Task: estimate the HSE06 with spin–orbit coupling result for conduction-band electrons in monoclinic Y2WO6 (remark: The electrons are so heavy that they may hop rather than move in bands, which the calculation assumes).
Answer: maximum S²σ/τ at room temperature 9.2 ×10¹⁰ W/(m K² s), maximum S²σ/τ at 600 K 10 ×10¹⁰ W/(m K² s) and maximum S²σ/τ at 900 K 9.2 ×10¹⁰ W/(m K² s)

Q: What does r2SCAN with spin–orbit coupling give for cubic TiCoPtIn (space group F-43m, #216)?
A: The m_orb(Ti) for M ∥ a is 0.011 Bohr magnetons, the m_orb(Co) for M ∥ a is 0.038 Bohr magnetons and the m_orb(Pt) for M ∥ a is 0.017 Bohr magnetons.